Calculated properties

HSE06 gives SrAgLiGe2 [I-4m2, No. 119] a volume of the unit cell of 213.1 Å³, a number of formula units Z of 2 and a volume per atom of 21.31 Å³.